First-principles data

## CrNi (P4/mmm)
r²SCAN+SOC results
μ<sub>orb</sub> of Ni (spins ∥ a): 0.010 μ_B

## rhombohedral SrPdAuZn (R3m, #160)
DFT-r2SCAN results
Fermi-level DOS including spin-orbit effects: 0.32 per eV per atom

## Sr4LaMn5O13 (P2/m)
r²SCAN+U results
minimum Mn–O interatomic distance: 1.87 Å
minimum Sr–O interatomic distance: 2.54 Å
minimum La–O interatomic distance: 2.66 Å

## Pd (R-3m)
DFT-HSE06 results
D(E) averaged from about 0.2 eV below to about 0.2 eV above E<sub>F</sub>: 1.710 states/eV per atom
Fermi velocity averaged over the Fermi surface: 2.987 10⁵ m/s

## CdPuO2(TeO3)2 (C2/m)
DFT-HSE06 results
calculated electronic band gap: 2.71 eV

## rhombohedral ordered Ge<sub>1.5</sub>Si<sub>1.5</sub>N<sub>4</sub> (R3, #146), biaxial ε<sub>∥</sub> = +1.5%, (0001) plane
DFT-PBEsol results
a: 9.518 Å
c-axis lattice parameter: 5.717 Å
density ρ: 4.600 g/cc
⟨d<sub>NN</sub>⟩: 1.778 Å
shortest N–X distance (X in the first shell): 1.743 Å
first-shell N bond distance (max.): 1.869 Å

## orthorhombic Pt<sub>2</sub>AuIn<sub>2</sub> (Immm, #71)
DFT-r2SCAN results
indium 5p occupation number per atom: 2.1
barycentre of the filled part of the In 5p band referenced to the Fermi energy: -4.12 eV

## rhombohedral PbAl<sub>2</sub>Sb<sub>2</sub>O<sub>7</sub> (R32, #155)
DFT-r2SCAN results
conduction-band effective mass: 0.90 mₑ

## triclinic C<sub>18</sub>H<sub>26</sub>CuN<sub>4</sub>O<sub>4</sub> (P-1, #2)
r²SCAN+rVV10 results
mean atomic volume: 8.6 Å³/atom

## monoclinic Li<sub>6</sub>MnFe<sub>2</sub>O<sub>6</sub> (C2/m, #12)
r²SCAN+U shifted to the HSE06 gap results
refractive index n along [010] at λ = 589 nm: 1.89
589 nm refractive index for polarization 23° off the c-axis: 1.91
n (λ = 589 nm, E at 42° to a): 1.92

## trigonal ScAl<sub>5</sub>N<sub>6</sub> (P3m1, #156)
PET-OMAD-S (machine-learned potential) results
softest optical mode frequency at q = 0 (negative if unstable): 89.75 cm⁻¹
direction-averaged lattice contribution to the thermal conductivity at room temperature: 100.2 W/mK
phonon thermal conductivity κ<sub>ph</sub> in the plane normal to c at room temperature: 127.5 W/mK
lattice thermal conductivity parallel to c (300 K): 45.48 W/mK
Tr(κ<sub>L</sub>)/3 at room temperature with zero isotopic mass variance: 100.3 W/mK

## monoclinic NbSe<sub>3</sub> (P2<sub>1</sub>/m, #11), non-spin-polarized
r²SCAN+rVV10 results
mean atomic volume: 21.9 Å³/atom

## ZrGeTe4 (Cmc21)
r²SCAN+rVV10 results
linear strain along a (%) per 1% increase in volume: 0.15
axial strain ε<sub>b</sub> (%) at a volume strain of 1%: 0.67
percentage change in lattice constant c for a volume change of 1%: 0.18

## tetragonal Mg<sub>4</sub>AlSn (P4/mmm, #123), neutral H interstitial defect, 24 atoms per supercell
mTASK results
D(E) averaged from about 0.4 eV below to about 0.4 eV above E<sub>F</sub>: 0.262 states/eV per atom

## monoclinic C<sub>9</sub>H<sub>20</sub>N<sub>2</sub>O<sub>4</sub> (P2<sub>1</sub>, #4)
r²SCAN+rVV10 shifted to the HSE06 gap results
direct-transition absorption onset at α = 1 × 10⁴ cm⁻¹: 6.91 eV
calculated energy difference ΔE (absorption onset minus band gap): 0.16 eV
direct-transition absorption onset at α = 10 × 10⁴ cm⁻¹: 7.59 eV
coefficient of direct absorption for 589 nm light: 0.00 per μm
ideal PCE at 0.5 μm absorber thickness (direct transitions only): 0.0 %

## monoclinic CuZn<sub>5</sub> (Cm, #8)
DFT-r2SCAN results
Cu 3d projected DOS at the Fermi level (states/eV per Cu atom): 0.048
Zn 3d projected DOS at the Fermi level (states/eV per Zn atom): 0.004